Computed values

DFT-r2SCAN predicts that a neutral B interstitial in Pt2Ni6Ge3Si5 (Pm) (32-atom cell) has a maximum host-atom displacement Δr_max of 0.288 Å.